formula	space group	case	method	result
Sc4Li3Zn	P4/mmm	on the lattice of Sc4Pd3Zn	DFT-LDA	density of states within about 0.2 eV of the Fermi level 1.281 states/eV per atom
Au$_6$ZnGa	No. 65	-	BEEF-vdW	density of states within about 0.2 eV of the Fermi level 0.310 states/eV per atom
TiRh$_4$Zn$_2$Ge	No. 123	-2% biaxial strain in the (001) plane	r2SCAN+SOC	density of states within about 0.2 eV of the Fermi level 0.230 states/eV per atom
Zr$_5$Pt$_3$	No. 115	-	DFT (PBEsol)	density of states within about 0.2 eV of the Fermi level 0.704 states/eV per atom
In$_4$GaP$_2$Sb$_3$	No. 5	-	optB88-vdW	density of states within about 0.2 eV of the Fermi level 0.406 states/eV per atom
NbTi2SSe5	P3m1	+3% biaxial strain in the (0001) plane	vdW-DF	density of states within about 0.2 eV of the Fermi level 0.473 states/eV per atom
IrPd$_2$	No. 139	-	DFT (PBEsol)	density of states within about 0.2 eV of the Fermi level 1.718 states/eV per atom; mean Fermi velocity 3.274 10⁵ m/s; shear modulus (Hill average) 98.67 GPa; Young's modulus (Hill average) 262.2 GPa; elastic constant C11 402.6 GPa; elastic constant C12 166.1 GPa
Zr$_3$MoRu$_2$	No. 123	-	TM	density of states within about 0.2 eV of the Fermi level 0.696 states/eV per atom